Computed values

## orthorhombic RuRhPt [Pmmn]
r2SCAN meta-GGA results
electric field gradient (EFG) Vzz at ruthenium nuclei: 1.58 ×10²¹ V/m²
(Vxx − Vyy)/Vzz at the Ru site: 0.69
magnitude of the Ru quadrupole coupling constant: 17.6 MHz
highest nuclear quadrupole resonance frequency of ruthenium: 4.90 MHz
electric field gradient (EFG) Vzz at rhodium nuclei: -0.55 ×10²¹ V/m²
(Vxx − Vyy)/Vzz at the Rh site: 0.47

## Hg4Br [C2/m]
r2SCAN+rVV10 results
electric field gradient (EFG) Vzz at bromine nuclei: 12.0 ×10²¹ V/m²
(Vxx − Vyy)/Vzz at the Br site: 0.32
magnitude of the Br quadrupole coupling constant: 89.7 MHz
highest nuclear quadrupole resonance frequency of bromine: 45.6 MHz

## MgZn5Ga8 [I-4]
r2SCAN meta-GGA results
electric field gradient (EFG) Vzz at magnesium nuclei: -0.84 ×10²¹ V/m²
(Vxx − Vyy)/Vzz at the Mg site: 0.00
magnitude of the Mg quadrupole coupling constant: 4.05 MHz
highest nuclear quadrupole resonance frequency of magnesium: 1.22 MHz

## tetragonal CaV₂As₂ [I4/mmm]
r2SCAN meta-GGA results
electric field gradient (EFG) Vzz at calcium nuclei: -1.31 ×10²¹ V/m²
(Vxx − Vyy)/Vzz at the Ca site: 0.00
magnitude of the Ca quadrupole coupling constant: 1.30 MHz
highest nuclear quadrupole resonance frequency of calcium: 0.278 MHz
electric field gradient (EFG) Vzz at vanadium nuclei: 2.25 ×10²¹ V/m²
(Vxx − Vyy)/Vzz at the V site: 0.00

## C32H24N2O2 [P-1]
r2SCAN+rVV10 results
electric field gradient (EFG) Vzz at oxygen nuclei: -14.4 ×10²¹ V/m²
(Vxx − Vyy)/Vzz at the O site: 0.24
magnitude of the O quadrupole coupling constant: 8.91 MHz
highest nuclear quadrupole resonance frequency of oxygen: 2.64 MHz
electric field gradient (EFG) Vzz at nitrogen nuclei: -7.53 ×10²¹ V/m²
(Vxx − Vyy)/Vzz at the N site: 0.14

## Sc2Mg2Ru [I4/mmm]
r2SCAN meta-GGA results
electric field gradient (EFG) Vzz at scandium nuclei: 1.33 ×10²¹ V/m²
(Vxx − Vyy)/Vzz at the Sc site: 0.00
magnitude of the Sc quadrupole coupling constant: 7.05 MHz
highest nuclear quadrupole resonance frequency of scandium: 1.51 MHz
electric field gradient (EFG) Vzz at magnesium nuclei: 0.06 ×10²¹ V/m²
(Vxx − Vyy)/Vzz at the Mg site: 0.00

## NiGa [P6/mmm]
r2SCAN meta-GGA results
electric field gradient (EFG) Vzz at nickel nuclei: -3.18 ×10²¹ V/m²
(Vxx − Vyy)/Vzz at the Ni site: 0.73
magnitude of the Ni quadrupole coupling constant: 12.5 MHz
highest nuclear quadrupole resonance frequency of nickel: 6.77 MHz

## triclinic C₁₈H₂₄N₁₀O₁₂Zn [P1̄]
r2SCAN+rVV10 results
electric field gradient (EFG) Vzz at zinc nuclei: -2.94 ×10²¹ V/m²
(Vxx − Vyy)/Vzz at the Zn site: 0.31
magnitude of the Zn quadrupole coupling constant: 8.67 MHz
highest nuclear quadrupole resonance frequency of zinc: 2.55 MHz

## orthorhombic NbW₃Mo₄ [Pmmm]
r2SCAN meta-GGA results
electric field gradient (EFG) Vzz at niobium nuclei: -0.36 ×10²¹ V/m²
(Vxx − Vyy)/Vzz at the Nb site: 0.57
magnitude of the Nb quadrupole coupling constant: 2.75 MHz
highest nuclear quadrupole resonance frequency of niobium: 0.447 MHz

## orthorhombic MgBi₂ [Cmcm]
r2SCAN+rVV10 results
electric field gradient (EFG) Vzz at magnesium nuclei: 0.60 ×10²¹ V/m²
(Vxx − Vyy)/Vzz at the Mg site: 0.04
magnitude of the Mg quadrupole coupling constant: 2.90 MHz
highest nuclear quadrupole resonance frequency of magnesium: 0.871 MHz
electric field gradient (EFG) Vzz at bismuth nuclei: 24.8 ×10²¹ V/m²
(Vxx − Vyy)/Vzz at the Bi site: 0.55

## orthorhombic MgSi [Cmcm]
r2SCAN meta-GGA results
electric field gradient (EFG) Vzz at silicon nuclei: 1.49 ×10²¹ V/m²
(Vxx − Vyy)/Vzz at the Si site: 0.73

## tetragonal LiCa₂FeN₂ [P4₂/mnm]
r2SCAN meta-GGA results
electric field gradient (EFG) Vzz at lithium nuclei: -0.65 ×10²¹ V/m²
(Vxx − Vyy)/Vzz at the Li site: 0.19
magnitude of the Li quadrupole coupling constant: 0.628 MHz
highest nuclear quadrupole resonance frequency of lithium: 0.316 MHz
electric field gradient (EFG) Vzz at calcium nuclei: -2.04 ×10²¹ V/m²
(Vxx − Vyy)/Vzz at the Ca site: 0.00